According to r²SCAN with HSE06's shift, melt-quenched amorphous Se0.67Ge0.33 (remark: a learned potential made the glass) has a n(1550 nm) of 2.484. At the r²SCAN with HSE06's shift level, amorphous Ge11In7S76Te6 (remark: a learned potential made the glass) shows a n(1550 nm) of 2.303. At the r²SCAN with HSE06's shift level, melt-quenched amorphous Sb-Se-Te (20 at.% Se and 20 at.% Te, balance Sb) (remark: a learned potential made the glass) shows a n(1550 nm) of 5.270. According to r²SCAN with HSE06's shift, melt-quenched amorphous Te0.69Ge0.2Sb0.11 (remark: a learned potential made the glass) has a n(1550 nm) of 4.677.